La2Ag3In4Ga (P-4m2) / DFT (r2SCAN) / real part of the dielectric constant at a wavelength of 633 nm: -3.4 / imaginary part of the dielectric constant at a wavelength of 633 nm: 17
CaSn4 (Cmcm) / DFT (r2SCAN) / real part of the dielectric constant at a wavelength of 633 nm: -23 / imaginary part of the dielectric constant at a wavelength of 633 nm: 21
CaCuSi2 (P2_1/m) / DFT (r2SCAN) / real part of the dielectric constant at a wavelength of 633 nm: 7.1 / imaginary part of the dielectric constant at a wavelength of 633 nm: 15
Ba2Au4GaSn3 (P-4m2) / DFT (r2SCAN) / real part of the dielectric constant at a wavelength of 633 nm: -4.9 / imaginary part of the dielectric constant at a wavelength of 633 nm: 17